{"formula": "Ba2Au2Zn", "sg": "Immm", "xc": "r²SCAN+D3(BJ)-ATM", "conventional cell volume [Å³]": 292.7, "number of formula units Z": 2}
{"formula": "Au9MnTa2", "sg": "P4/mmm", "xc": "r²SCAN", "remark": "doubtful", "unit cell volume [Å³]": 211.0, "number of formula units Z": 1, "volume per atom [Å³]": 17.59}
{"formula": "CdRb3H5", "sg": "I4/mcm", "xc": "mBEEF", "cell volume V [Å³]": 824.7, "number of formula units Z": 4, "volume per atom [Å³]": 22.91}
{"formula": "U2CuLiO2Se2", "sg": "P-4m2", "xc": "r²SCAN", "volume of the conventional unit cell [Å³]": 138.6, "number of formula units Z": 1, "volume per atom [Å³]": 17.32}
{"formula": "SnPd3", "sg": "P-6m2", "xc": "PET-OMAD-S (machine-learned potential)", "cell volume (4 atoms) [Å³]": 66.33, "volume per atom [Å³]": 16.58}
{"formula": "ordered GaAs0.5Sb0.5", "sg": "Pmm2", "xc": "GGA-PBE", "unit cell volume (12 atoms) [Å³]": 322.7}
{"formula": "rock-salt BaO", "xc": "HSE", "unit cell volume (8 atoms) [Å³]": 169.0}
{"formula": "ZnBeTe2", "sg": "Pmc21", "xc": "GGA-PBEsol", "conventional cell volume [Å³]": 198.6, "number of formula units Z": 2}
{"formula": "Hg3Cd5S7Se", "sg": "R3m", "xc": "Stillinger-Weber (force field)", "cell volume (hexagonal axes, 48 atoms) [Å³]": 1214}
{"formula": "La2SiN2S2", "sg": "C2221", "xc": "r²SCAN+rVV10", "unit cell volume (Z = 4) [Å³]": 544.3}
{"formula": "Ga5IrNb", "sg": "P4/mmm", "xc": "DFT-LDA", "unit cell volume [Å³]": 111.5, "number of formula units Z": 1}
{"formula": "SnMgKRbTe4", "sg": "I222", "xc": "r²SCAN", "unit cell volume [Å³]": 577.1, "number of atoms in the cell": 16, "volume per atom [Å³]": 36.07}
{"formula": "Co4PdSi5", "sg": "P4/m", "xc": "HSE", "remark": "doubtful", "unit cell volume (Z = 1) [Å³]": 111.5}
{"formula": "ZnSrSiTe4", "sg": "I222", "xc": "r²SCAN+rVV10", "unit cell volume (Z = 2) [Å³]": 449.3}
{"formula": "SrGe2Cl6", "sg": "C2/m", "xc": "rVV10", "unit-cell volume [Å³]": 482.5, "number of atoms in the cell": 18}
{"formula": "demicheleite-(Br) (BiSBr)", "xc": "r²SCAN+D4", "conventional cell volume [Å³]": 331.9, "number of atoms in the cell": 12}
{"formula": "Ag4BaAs2", "sg": "R-3m", "xc": "r²SCAN", "cell volume (hexagonal axes, 21 atoms) [Å³]": 465.7}
{"formula": "Ge2Te", "sg": "Pmmn", "xc": "r²SCAN+rVV10", "unit cell volume [Å³]": 161.0, "number of atoms in the cell": 6, "volume per atom [Å³]": 26.84}
{"formula": "CuNi4Ta", "sg": "F-43m", "xc": "r²SCAN", "volume of the conventional unit cell (Z = 4) [Å³]": 281.4, "volume per atom [Å³]": 11.72}
{"formula": "Cd(NO3)(OH)·H2O", "sg": "Pbca", "xc": "r²SCAN+rVV10", "unit cell volume (80 atoms) [Å³]": 804.0}
{"formula": "ZnFe2Hf2", "sg": "Immm", "xc": "GGA-PBEsol", "unit-cell volume [Å³]": 152.1, "number of atoms in the cell": 10, "volume per atom [Å³]": 15.21}
{"formula": "GaInAs2", "sg": "R3m", "xc": "HSE", "volume of the unit cell (hexagonal axes) [Å³]": 616.9, "number of formula units Z": 6, "volume per atom [Å³]": 25.70}
{"formula": "LiGeO2F", "sg": "Pnma", "xc": "r²SCAN+rVV10", "unit cell volume (Z = 4) [Å³]": 181.2, "volume per atom [Å³]": 9.060}
{"formula": "ordered Hg0.375Zn0.625O", "sg": "Pm", "xc": "GGA-PBE", "unit cell volume [Å³]": 228.4, "number of atoms in the cell": 16}
{"formula": "AgLi3", "sg": "Fm-3m", "xc": "GGA-PBEsol", "cell volume V (Z = 4) [Å³]": 258.2, "volume per atom [Å³]": 16.14}
{"formula": "VSe2", "sg": "P-3m1", "xc": "PBE+D3(BJ)", "remark": "not the ground state", "cell volume V (Z = 1) [Å³]": 56.38}
{"formula": "cubic TiPbO3", "xc": "LAK", "volume of the unit cell [Å³]": 62.64, "number of atoms in the cell": 5}
{"formula": "ZnCsAs3O6", "sg": "R3", "xc": "MACE-MPA-0 (machine-learned potential)", "cell volume V (hexagonal axes, Z = 3) [Å³]": 693.5}
{"formula": "CdMgSiS4", "sg": "I-4", "xc": "r²SCAN", "volume of the unit cell [Å³]": 337.4, "number of formula units Z": 2, "volume per atom [Å³]": 24.10}
{"formula": "zinc-blende BeTe", "xc": "r²SCAN", "volume of the conventional unit cell [Å³]": 181.1, "number of atoms in the cell": 8}
{"formula": "ScLuO3", "sg": "R-3c", "xc": "GGA-PBEsol", "unit cell volume (hexagonal axes) [Å³]": 394.8, "number of atoms in the cell": 30}
{"formula": "AlSrGe", "sg": "P-6m2", "xc": "GGA-PBEsol", "unit cell volume (3 atoms) [Å³]": 74.19, "volume per atom [Å³]": 24.73}